First-principles data

formula & space group & functional & root-mean-square Fermi velocity [×10⁶ m/s] & ħω_ln [meV] & λ-weighted rms phonon frequency √⟨ω²⟩ [meV] & λ⟨(ħω)²⟩ [meV²] & phonon energy ħω where cumulative λ(ω) reaches λ/2 [meV] & phonon cutoff energy [meV] \\
\hline
TiW3 & Fm-3m & r²SCAN & 0.65 & 18 & 22 & 180 & 19 & 38 \\
LaPtAgAl$_2$ & P4/nmm, tetragonal & PBEsol+SOC & 0.45 & 11 & 16 & 130 & 10 & 39 \\
LaNiGe$_2$ & Cmcm, orthorhombic & r²SCAN & 0.55 & 15 & 17 & 110 & 15 & 31 \\